DFT results

With PBEsol, we obtain for the (11-20) surface of Ta4GaAlC2 (space group P-6m2) (6.2 Å film) a WF of 3.9 eV. Calculations on trigonal KCoAu3(CN)6 (space group P312, trigonal) with r²SCAN yield a Co quadrupolar coupling constant CQ (absolute value) of 116 MHz, a highest nuclear quadrupole resonance frequency of cobalt of 24.8 MHz, an asymmetry parameter of the electric field gradient at C of 0.05, a N-site Vzz of -6.30 ×10²¹ V/m² and an asymmetry parameter of the electric field gradient at N of 0.05. Calculations on P2S7 (space group P-1) (at 300 K) with r²SCAN+rVV10 yield a phonon frequency below which 50% of the heat is carried of 41 cm^-1 and a phonon frequency below which 90% of the heat is carried of 166 cm^-1. Calculations on cubic V2MoRu (space group Fm-3m, cubic) with HSE06 yield a lowest zone-center optical phonon frequency (negative if imaginary) of 194.2 cm^-1. With r²SCAN+rVV10, we obtain for amorphous As23Te41Se36 (remark: a learned potential made the glass; this method failed its lab check; its conductivities tend to be low) a κAF(300 K) of 0.134 W/m·K and a thermal diffusivity α at 300 K of 0.108 mm²/s. With RPA+ on r²SCAN's orbitals, we obtain for diffusion of interstitial Sn in zinc-blende ZnSe (net charge 0) (remark: this method missed its lab check) an Em (3D) of 0.52 eV. Calculations on orthorhombic Ti3Nb13 (space group Amm2, orthorhombic) with r²SCAN yield a 3d-projected electron count per Ti site in the occupied bands of 2.7, a centroid of the occupied Ti 3d PDOS (EF = 0) of -1.18 eV, a 4d-projected electron count per Nb site in the occupied bands of 4.3 and a centroid of the occupied Nb 4d PDOS (EF = 0) of -1.66 eV. With r²SCAN+rVV10, we obtain for hexagonal SnTaTe2 (space group P-6m2, hexagonal) a computed E_gap of 0.0 eV. Calculations on orthorhombic Mg3Pt2Ge3 (space group Cmcm, orthorhombic) with r²SCAN yield a reflectivity at 450 nm of 49 %, a reflectivity at 550 nm of 51 %, a reflectivity at 633 nm of 54 % and a reflectivity at 650 nm of 54 %. Calculations on the CoCl2O8 bilayer with r²SCAN+rVV10 (remark: this method failed a lab check: normal stiffness) yield an interfacial normal stiffness of 45.1 GPa/nm. Calculations on monoclinic Ca4AsBr5 (space group C2/m, monoclinic) with r²SCAN yield a bulk elastic modulus of 22 GPa. Calculations on orthorhombic Cd2MgSe2Te (space group Immm, orthorhombic) (in the Pb2MgSe2Te lattice) with r²SCAN yield a lowest zone-center optical phonon frequency (negative if imaginary) of -97.21 cm^-1.